Computed values

r2SCAN run on LaRh2GeSb [P4/nmm] finished: energy above hull = 19 meV/atom, cohesive energy = 5.20 eV/atom, states at Fermi level = 0.55 per eV per atom, unenhanced Sommerfeld coefficient = 6.45 mJ/(mol K²), density = 8.88 g/cm³, formation energy with spin-orbit coupling = -0.953 eV/atom
r2SCAN+U run on Ba3Mn2WO9 [P-3m1] finished: energy above hull = 10 meV/atom, states at Fermi level = 0.02 per eV per atom, unenhanced Sommerfeld coefficient = 0.9 mJ/(mol K²), density = 7.14 g/cm³, states at Fermi level with spin-orbit coupling = 0.03 per eV per atom
PBEsol+DMFT run on AgNiI4 [C2] finished: electronic heat capacity coefficient γ = 25.524 mJ/(mol K²)
r2SCAN run on SrMgAl [Pnma] finished: energy above hull = 47 meV/atom, cohesive energy = 2.52 eV/atom, states at Fermi level = 0.75 per eV per atom, unenhanced Sommerfeld coefficient = 5.31 mJ/(mol K²), density = 2.66 g/cm³
r2SCAN run on glassy Ni84P16 (remark: a learned potential made the glass) finished: vibrational entropy at 300 K = 3.54 k_B per atom, zero-point energy = 38.9 meV/atom
r2SCAN run on Ca2Ni2Ga [C2/c] finished: energy above hull = 0.0 meV/atom, cohesive energy = 3.60 eV/atom, states at Fermi level = 0.39 per eV per atom, unenhanced Sommerfeld coefficient = 4.65 mJ/(mol K²), density = 4.66 g/cm³
r2SCAN run on BaPd4B [P6/mmm] finished: energy above hull = 12 meV/atom, cohesive energy = 4.62 eV/atom, states at Fermi level = 0.26 per eV per atom, unenhanced Sommerfeld coefficient = 3.60 mJ/(mol K²), density = 9.17 g/cm³
r2SCAN run on V2Pd4Pt3 [C2/m] finished: energy above hull = 44 meV/atom, cohesive energy = 5.10 eV/atom, states at Fermi level = 0.82 per eV per atom, unenhanced Sommerfeld coefficient = 17.46 mJ/(mol K²), density = 14.05 g/cm³, formation energy with spin-orbit coupling = -0.343 eV/atom
r2SCAN run on Ca8Mg2Cu [C2/m] finished: energy above hull = 62 meV/atom, cohesive energy = 2.18 eV/atom, states at Fermi level = 1.09 per eV per atom, unenhanced Sommerfeld coefficient = 28.3 mJ/(mol K²), density = 1.88 g/cm³
r2SCAN run on Ti2TaCo3 [P4/mmm] finished: energy above hull = 6 meV/atom, cohesive energy = 5.59 eV/atom, states at Fermi level = 0.62 per eV per atom, unenhanced Sommerfeld coefficient = 8.76 mJ/(mol K²), density = 9.15 g/cm³, formation energy with spin-orbit coupling = -0.337 eV/atom
r2SCAN run on CaScIn6 [P4/mmm] finished: energy above hull = 26 meV/atom, cohesive energy = 2.96 eV/atom, states at Fermi level = 0.48 per eV per atom, unenhanced Sommerfeld coefficient = 8.96 mJ/(mol K²), density = 6.68 g/cm³
r2SCAN run on SrCa12Ag6 [Im-3] finished: energy above hull = 67 meV/atom, cohesive energy = 2.47 eV/atom, states at Fermi level = 0.63 per eV per atom, unenhanced Sommerfeld coefficient = 28.5 mJ/(mol K²), density = 3.12 g/cm³
r2SCAN run on Bi-doped AuSn2 (Bi on 8/16 Sn sites) finished: volume change on forming from the elements = -1.51 %, heat of formation = -0.0967 eV/atom, energy above competing phases = 0.032 eV/atom
r2SCAN run on TaFeSi [Pnma] finished: heat capacity at constant pressure at 300 K = 67.5 J/(mol K), specific heat at 300 K = 0.254 J/(g K), electrons part of heat capacity = 1.2 J/(mol K)
r2SCAN+rVV10 run on AgGaTe2 [P-4m2] finished: vibrational entropy (50 K) = 40.0 J/(mol K), vibrational entropy (100 K) = 84.0 J/(mol K), vibrational entropy (200 K) = 143.6 J/(mol K), vibrational entropy (298 K) = 181.6 J/(mol K), vibrational entropy (600 K) = 250.4 J/(mol K), vibrational entropy (1000 K) = 300.8 J/(mol K); vs observed: AgGaTe2 (I-42d): standard entropy 186.8 J/(mol K) (298 K, EMF)
r2SCAN run on La4In3Si [Pmm2] finished: energy above hull = 34 meV/atom, cohesive energy = 4.11 eV/atom, states at Fermi level = 0.51 per eV per atom, unenhanced Sommerfeld coefficient = 9.52 mJ/(mol K²), density = 6.13 g/cm³
r2SCAN+rVV10 run on Y2SnP [R-3m] finished: energy above hull = 74 meV/atom, cohesive energy = 5.24 eV/atom, states at Fermi level = 0.31 per eV per atom, unenhanced Sommerfeld coefficient = 2.92 mJ/(mol K²), density = 5.28 g/cm³, formation energy with spin-orbit coupling = -1.317 eV/atom
r2SCAN run on Ce2NbWN6 [P21/c] finished: energy above hull = 26 meV/atom, cohesive energy = 6.42 eV/atom, states at Fermi level = 0.43 per eV per atom, unenhanced Sommerfeld coefficient = 10.1 mJ/(mol K²), density = 8.57 g/cm³, formation energy with spin-orbit coupling = -1.315 eV/atom
r2SCAN run on Ta5WMo4 [P4/mmm] finished: energy above hull = 6 meV/atom, cohesive energy = 7.20 eV/atom, states at Fermi level = 0.64 per eV per atom, unenhanced Sommerfeld coefficient = 15.1 mJ/(mol K²), density = 14.67 g/cm³, formation energy with spin-orbit coupling = -0.182 eV/atom
a learned potential, harmonic, at constant volume, without any electrons' part, on a structure that the potential relaxed and DFT didn't run on InGeO3 [P-31m] finished: harmonic heat capacity at 298 K by a learned potential = 90.0 J/(mol K)
r2SCAN run on Ca8Rh3Ag2 [Cmmm] finished: energy above hull = 80 meV/atom, cohesive energy = 3.24 eV/atom, states at Fermi level = 0.35 per eV per atom, unenhanced Sommerfeld coefficient = 10.8 mJ/(mol K²), density = 3.97 g/cm³
r2SCAN+U run on SrLaCrO4 [I4mm] finished: isochoric heat capacity (50 K) = 24.5 J/(mol K), isochoric heat capacity (100 K) = 65.8 J/(mol K), isochoric heat capacity (200 K) = 117.6 J/(mol K), isochoric heat capacity (298 K) = 142.1 J/(mol K), isochoric heat capacity (600 K) = 164.5 J/(mol K), isochoric heat capacity (1000 K) = 170.8 J/(mol K)
r2SCAN run on CsIn5S8 [C2/m] finished: isochoric heat capacity (50 K) = 113 J/(mol K), isochoric heat capacity (100 K) = 211 J/(mol K), isochoric heat capacity (200 K) = 298 J/(mol K), isochoric heat capacity (298 K) = 325 J/(mol K), isochoric heat capacity (600 K) = 343 J/(mol K), isochoric heat capacity (1000 K) = 347 J/(mol K)
r2SCAN run on Fe3Ir [Fm-3m] finished: energy above hull = 7 meV/atom, cohesive energy = 5.44 eV/atom, states at Fermi level = 0.28 per eV per atom, unenhanced Sommerfeld coefficient = 2.68 mJ/(mol K²), density = 11.74 g/cm³, formation energy with spin-orbit coupling = -0.157 eV/atom